Simulation summary

HSE06 + SOC gives conduction-band electrons in CsGaHP3O10 [C2, monoclinic] a thermoelectric power at 300 K and a carrier density of 1e+18 cm⁻³ of -400 μV K⁻¹, a thermoelectric power at 300 K and a carrier density of 1e+19 cm⁻³ of -210 μV K⁻¹ and a thermoelectric power at 300 K and a carrier density of 1e+20 cm⁻³ of -66 μV K⁻¹. HSE06 + SOC gives conduction-band electrons in TeSe2 [R-3m, rhombohedral] a thermoelectric power at 300 K and a carrier density of 1e+18 cm⁻³ of -195 μV K⁻¹, a thermoelectric power at 300 K and a carrier density of 1e+19 cm⁻³ of -71 μV K⁻¹ and a thermoelectric power at 300 K and a carrier density of 1e+20 cm⁻³ of -25 μV K⁻¹. HSE06 + SOC gives conduction-band electrons in InGeTe3 [R-3, rhombohedral] a thermoelectric power at 300 K and a carrier density of 1e+18 cm⁻³ of -420 μV K⁻¹, a thermoelectric power at 300 K and a carrier density of 1e+19 cm⁻³ of -263 μV K⁻¹, a thermoelectric power at 300 K and a carrier density of 1e+20 cm⁻³ of -133 μV K⁻¹ and a thermoelectric power at 300 K and a carrier density of 1e+21 cm⁻³ of -33 μV K⁻¹. HSE06 + SOC predicts that valence-band holes in stibioclaudetite (SbAsO3) [P21/c, monoclinic] has a thermoelectric power at 300 K and a carrier density of 1e+18 cm⁻³ of 716 μV K⁻¹, a thermoelectric power at 300 K and a carrier density of 1e+19 cm⁻³ of 518 μV K⁻¹, a thermoelectric power at 300 K and a carrier density of 1e+20 cm⁻³ of 320 μV K⁻¹ and a thermoelectric power at 300 K and a carrier density of 1e+21 cm⁻³ of 128 μV K⁻¹. r2SCAN + SOC gives valence-band holes in lanthanum oxynitrate [Pcca, orthorhombic] a thermoelectric power at 300 K and a carrier density of 1e+18 cm⁻³ of 679 μV K⁻¹, a thermoelectric power at 300 K and a carrier density of 1e+19 cm⁻³ of 481 μV K⁻¹, a thermoelectric power at 300 K and a carrier density of 1e+20 cm⁻³ of 285 μV K⁻¹ and a thermoelectric power at 300 K and a carrier density of 1e+21 cm⁻³ of 114 μV K⁻¹. HSE06 + SOC gives valence-band holes in CaSnF6 [Fm-3m, cubic] (remark: The holes are so heavy that they may hop rather than move in bands, which the calculation assumes) a thermoelectric power at 300 K and a carrier density of 1e+18 cm⁻³ of 830 μV K⁻¹, a thermoelectric power at 300 K and a carrier density of 1e+19 cm⁻³ of 632 μV K⁻¹, a thermoelectric power at 300 K and a carrier density of 1e+20 cm⁻³ of 433 μV K⁻¹ and a thermoelectric power at 300 K and a carrier density of 1e+21 cm⁻³ of 234 μV K⁻¹. HSE06 + SOC predicts that valence-band holes in BaGe2As2 [P42mc, tetragonal] has a thermoelectric power at 300 K and a carrier density of 1e+18 cm⁻³ of 325 μV K⁻¹, a thermoelectric power at 300 K and a carrier density of 1e+19 cm⁻³ of 146 μV K⁻¹ and a thermoelectric power at 300 K and a carrier density of 1e+20 cm⁻³ of 43 μV K⁻¹. HSE06 + SOC predicts that electrons in C18H15AgN4O4 [P-1] (remark: The electrons are so heavy that they may hop rather than move in bands, which the calculation assumes) has a thermoelectric power at 300 K and a carrier density of 1e+18 cm⁻³ of -743 μV K⁻¹, a thermoelectric power at 300 K and a carrier density of 1e+19 cm⁻³ of -544 μV K⁻¹, a thermoelectric power at 300 K and a carrier density of 1e+20 cm⁻³ of -345 μV K⁻¹ and a thermoelectric power at 300 K and a carrier density of 1e+21 cm⁻³ of -139 μV K⁻¹.